First-principles data

[DFT-r2SCAN] Na2ZnGeO4 (space group Pc), at 300 K: heat-carrier mean free path (median) = 58 nm, κ-weighted median phonon speed = 2.9 km s⁻¹, τ_median of heat-conducting phonons = 16 ps
[r²SCAN+rVV10] DySBr (space group Pmmn), at 300 K: heat-carrier mean free path (median) = 16 nm, κ-weighted median phonon speed = 1.7 km s⁻¹, τ_median of heat-conducting phonons = 11 ps